Computed values

When ordered TlSe0.5S0.5 [Fmmm] (temperature: 600, bands: hse06, carriers: holes, doping: 19) is calculated with AMSET without the carriers' screening of phonons (r2SCAN's bands fitted to HSE06's, with spin-orbit coupling), the Seebeck coefficient with 10¹⁹ holes per cm³ at 600 K by AMSET is 306 μV/K, the peak power factor with holes at 600 K by AMSET is 3.4 μW/(cm K²), the peak power factor with holes at 600 K by AMSET along the best axis is 6.4 μW/(cm K²), the ratio of the best axis's peak power factor with holes at 600 K by AMSET to the worst axis's at that doping is 3.7 and the peak figure of merit with holes at 600 K for an assumed lattice is 0.17.